Calculated properties

Task: estimate the r²SCAN result for Cs3LuBr6 in R-3c.
Answer: net magnetic moment 0.00 μB/formula unit

Task: estimate the r²SCAN result for Co4IrPt4 in Cmmm.
Answer: net magnetic moment 10.84 μB/formula unit

Task: estimate the optB86b-vdW result for C10H2CuF12O4 in P-1.
Answer: net magnetic moment 1.00 μB/formula unit

Q: What does PBE+U give for Mn2CoF9 in P-3m1 (remark: another spin order may be lower)?
A: The net magnetic moment is 12.0 μB/formula unit.